r2SCAN gives the europium rhodium fluoride EuRhF6 (Fm-3m, No. 225) a unit cell volume (Z = 4) of 594.2 Å³ and a volume per atom of 18.57 Å³.
r2SCAN+D3(BJ) gives C2MgN2S2 (P2_1/c, No. 14) a unit cell volume of 245.0 Å³ and a number of atoms in the cell of 14.
MACE-MPA-0 (machine-learned potential) gives ordered Zr0.75Ti0.25O2 (P-4m2, No. 115) a unit cell volume of 137.0 Å³, a number of atoms in the cell of 12 and a volume per atom of 11.42 Å³.
EAM (force field) predicts that the Cu-Co-Pt-Ni compound Cu3Co2PtNi2 (Fmmm, No. 69) has a unit cell volume of 365.4 Å³ and a number of formula units Z of 4.
PBEsol gives Ta6CN2 (P-31m, No. 162) a unit cell volume of 119.2 Å³ and a number of atoms in the cell of 9.
MACE-MPA-0 (machine-learned potential) gives CoNi3Al3 (Imm2) a unit cell volume (Z = 2) of 170.1 Å³ and a volume per atom of 12.15 Å³.
SevenNet-l3i5 (machine-learned potential) predicts that MoAlN2 (P3m1) has a unit cell volume (Z = 1) of 46.16 Å³ and a volume per atom of 11.54 Å³.
r2SCAN predicts that NaAsP2S6 (R3) has a unit cell volume (hexagonal axes, Z = 3) of 695.7 Å³.
PBE gives the hafnium niobium nitride Hf3NbN4 (C2/m, No. 12) a unit cell volume (Z = 2) of 184.3 Å³.
BEEF-vdW gives the Au-In-Bi compound Au5In4Bi (P3m1, No. 156) a unit cell volume of 253.7 Å³ and a number of formula units Z of 1.
PBE predicts that ZnGa2Te4 (Aem2) has a unit cell volume of 882.1 Å³, a number of formula units Z of 4 and a volume per atom of 31.50 Å³.
vdW-DF gives the Hf-Zr-Ga-Al compound Hf2ZrGa3Al6 (Fmmm, No. 69) a unit cell volume (48 atoms) of 876.1 Å³.
r2SCAN gives the Sc-Zr-Co compound Sc3ZrCo2 (Pmc2_1, No. 26) a unit cell volume (12 atoms) of 219.0 Å³.
MACE-MPA-0 (machine-learned potential) gives LuAlO3 (Imma) a unit cell volume of 201.4 Å³ and a number of formula units Z of 4.
r2SCAN predicts that the Ca-Au-In compound CaAu5In (I-4m2, No. 119) has a unit cell volume (14 atoms) of 281.0 Å³.
PBEsol gives Hg2Zn2STe3 (Pm) a unit cell volume of 230.0 Å³ and a number of atoms in the cell of 8.